Simulation summary

Q: What does HSE06 + spin-orbit coupling give for triclinic TeSe3O in P1?
A: The Seebeck coefficient at zero doping and T = 900 K is -302 μV K⁻¹.

Q: What does r²SCAN + spin-orbit coupling give for triclinic K4PdP2S8 in P-1?
A: The intrinsic Seebeck coefficient along the direction of highest electrical conductivity at 900 K is -810 μV K⁻¹ and the undoped Seebeck coefficient along the third-best conducting direction at 900 K is 686 μV K⁻¹.

Q: What does HSE06 + spin-orbit coupling give for tetragonal CaLa2Te4 in I-42d?
A: The Seebeck coefficient at zero doping and T = 900 K is 17 μV K⁻¹.

Task: estimate the r²SCAN + spin-orbit coupling result for monoclinic In2GeS4 in C2/m (remark: The undoped crystal's own electrons and holes change the coefficient by 10 μV/K or more up to 10¹⁹ per cm³ at 900 K, and the second set's often at heavier doping and lower temperature too. Those values hang on the gap, and on giving electrons and holes the same relaxation time. r2SCAN usually makes a gap too narrow. HSE06 gives these bands a gap of 1.15 eV).
Answer: Seebeck coefficient at zero doping and T = 600 K -106 μV K⁻¹ and Seebeck coefficient at zero doping and T = 900 K -68 μV K⁻¹

Q: What does HSE06 + spin-orbit coupling give for orthorhombic Hf2ZrN4 in Cmcm?
A: The undoped a-axis Seebeck coefficient at 600 K is -613 μV K⁻¹, the undoped a-axis Seebeck coefficient at 900 K is -416 μV K⁻¹, the thermoelectric power of the undoped crystal parallel to the b axis at 600 K is -302 μV K⁻¹, the thermoelectric power of the undoped crystal parallel to the b axis at 900 K is -202 μV K⁻¹, the undoped c-axis Seebeck coefficient at 600 K is 226 μV K⁻¹ and the undoped c-axis Seebeck coefficient at 900 K is 175 μV K⁻¹.

Q: What does r²SCAN + spin-orbit coupling give for AuP in Imma (remark: The undoped crystal's own electrons and holes change the coefficient by 10 μV/K or more up to 10¹⁸ per cm³ at 600 K and up to 10¹⁹ at 900 K, and the second set's often at heavier doping and lower temperature too. Those values hang on the gap, and on giving electrons and holes the same relaxation time. r2SCAN usually makes a gap too narrow. HSE06 gives these bands a gap of 1.19 eV)?
A: The Seebeck coefficient at zero doping and T = 600 K is -282 μV K⁻¹ and the Seebeck coefficient at zero doping and T = 900 K is -198 μV K⁻¹.

Q: What does r²SCAN + spin-orbit coupling give for tetragonal PtS in P4_2/mmc (remark: The undoped crystal's own electrons and holes change the coefficient by 10 μV/K or more up to 10¹⁸ per cm³ at 600 K and up to 10¹⁹ at 900 K, and the second set's often at heavier doping and lower temperature too. Those values, of which some even have their sign reversed, hang on the gap, and on giving electrons and holes the same relaxation time. r2SCAN usually makes a gap too narrow. HSE06 gives these bands a gap of 1.48 eV)?
A: The Seebeck coefficient at zero doping and T = 600 K is -96 μV K⁻¹ and the Seebeck coefficient at zero doping and T = 900 K is -118 μV K⁻¹.

Q: What does r²SCAN + spin-orbit coupling give for orthorhombic BaSrSn in Pnma (remark: The undoped crystal's own electrons and holes change the coefficient by 10 μV/K or more up to 10¹⁹ per cm³ at 600 K and up to 10²⁰ at 900 K, and the second set's often at heavier doping and lower temperature too. Those values, of which some even have their sign reversed, hang on the gap, and on giving electrons and holes the same relaxation time. r2SCAN usually makes a gap too narrow. HSE06 gives these bands a gap of 0.33 eV)?
A: The undoped c-axis Seebeck coefficient at 300 K is -372 μV K⁻¹, the undoped c-axis Seebeck coefficient at 600 K is -213 μV K⁻¹ and the undoped c-axis Seebeck coefficient at 900 K is -169 μV K⁻¹.